Computed values

SevenNet-l3i5 (machine-learned potential) predicts that LaRh3B2 in P6/mmm has a conventional cell volume (Z = 1) of 83.40 Å³.
PBE+U predicts that FeAlBO4 in Pnma has a conventional cell volume (28 atoms) of 260.1 Å³.
r2SCAN+rVV10 gives I6 In3 K2 Na1 in C2/m a conventional cell volume (24 atoms) of 973.4 Å³.
GGA-PBEsol gives Cd1 H1 K2 Sb1 in P2$_1$/m a conventional cell volume of 281.1 Å³, a number of atoms in the cell of 10 and a volume per atom of 28.11 Å³.
PBEsol+D3(BJ) predicts that Ga3 In1 O6 in R3 has a conventional cell volume (hexagonal axes) of 312.6 Å³ and a number of formula units Z of 3.
SevenNet-l3i5 (machine-learned potential) gives H6 Pt1 Zn1 in R$\bar{3}$ a conventional cell volume (hexagonal axes) of 242.1 Å³ and a number of formula units Z of 3.
r²SCAN predicts that Ca2RhIn3 in P63/mmc has a conventional cell volume (Z = 2) of 279.6 Å³.
r²SCAN gives Ba5 H3 Pd2 in C2/m a conventional cell volume of 590.0 Å³, a number of formula units Z of 2 and a volume per atom of 29.50 Å³.